Simulation summary

formula	space group	case	method	harmonic heat capacity CV at 298 K (r2SCAN) [J/(mol K)]
CuIn₂NaTe₄	I4̄2m, tetragonal	element: Cu	r2SCAN+rVV10, harmonic, at constant volume	192.8
CaPo	Fm-3m	-	r2SCAN, harmonic, at constant volume	48.6